DFT results

r2SCAN+rVV10 predicts that La3Pt2 (space group R-3m) has a conventional cell volume (hexagonal axes) of 472.3 Å³ and a number of formula units Z of 3.
PBEsol predicts that InGaAlP3 (space group Cm) has a cell volume (Z = 2) of 262.1 Å³ and a volume per atom of 21.84 Å³.
PW91 gives CaF2-type cobalt disilicide a unit cell volume of 155.1 Å³, a number of atoms in the cell of 12 and a volume per atom of 12.93 Å³.
r2SCAN gives KPuTiO6 (space group P-31c) a volume of the conventional unit cell (18 atoms) of 288.4 Å³.
r2SCAN+rVV10 gives ordered Mg0.75Zn0.25Se (space group Pmn21) a unit-cell volume of 402.2 Å³ and a number of atoms in the cell of 16.
PBEsol predicts that BaSrRu4Ge2AsP (space group Amm2) has a volume of the unit cell of 382.0 Å³ and a number of formula units Z of 2.
r2SCAN+D4 predicts that InGa3AlSb5 (space group Imm2) has a unit cell volume of 596.5 Å³ and a number of formula units Z of 2.
r2SCAN gives Sn6Ge7Pb3 (space group Pm) a unit cell volume (16 atoms) of 492.0 Å³ and a volume per atom of 30.75 Å³.
r2SCAN predicts that BaHfZn4 (space group P6/mmm) has a cell volume V of 131.2 Å³, a number of formula units Z of 1 and a volume per atom of 21.86 Å³.
SCAN+rVV10 gives Al2Y (space group I4/mmm) a unit cell volume (Z = 2) of 126.1 Å³.
optB88-vdW predicts that CuPt2NiAl4 (space group Pmmm) has a volume of the unit cell of 109.9 Å³, a number of atoms in the cell of 8 and a volume per atom of 13.73 Å³.
PBE gives V3Ni2Ge3 (space group Cmcm) a cell volume (Z = 4) of 439.0 Å³ and a volume per atom of 13.72 Å³.
r2SCAN gives LiYNiSi (space group F-43m) a unit cell volume of 239.2 Å³, a number of formula units Z of 4 and a volume per atom of 14.95 Å³.
r2SCAN predicts that CuFeVO5 (space group Pnma) has a cell volume V of 385.6 Å³, a number of formula units Z of 4 and a volume per atom of 12.05 Å³.
LDA+U gives KLaZr2O6 (space group Fm-3m) a unit cell volume of 545.9 Å³ and a number of formula units Z of 4.
HSE06+D3 gives LaBiO2Se (space group I4mm) a volume of the unit cell of 184.4 Å³ and a number of formula units Z of 2.
LDA gives Na3NbS2Se2 (space group Fmm2) a unit cell volume of 717.2 Å³ and a number of atoms in the cell of 32.
r2SCAN gives Zr3TiMo4Ge4 (space group Pm) a unit cell volume of 205.0 Å³ and a number of formula units Z of 1.
LDA gives Zr8In (space group I4/mmm) a unit cell volume (18 atoms) of 385.2 Å³.
r2SCAN+rVV10 gives Ti2N2BrCl (space group Pmm2) a cell volume of 104.5 Å³, a number of formula units Z of 1 and a volume per atom of 17.41 Å³.
r2SCAN gives LuCuAuIn (space group F-43m) a cell volume V (16 atoms) of 300.9 Å³ and a volume per atom of 18.80 Å³.
PET-OMAD-S (machine-learned potential) gives WVSi2 (space group Pmm2) a unit cell volume of 55.00 Å³, a number of formula units Z of 1 and a volume per atom of 13.75 Å³.
r2SCAN predicts that InB6As7 (space group R3) has a unit-cell volume (hexagonal axes) of 646.0 Å³ and a number of atoms in the cell of 42.
HSE06 predicts that AgBC4N4 (silver tetracyanoborate) (space group P-43m) has a cell volume V (Z = 1) of 193.2 Å³ and a volume per atom of 19.32 Å³.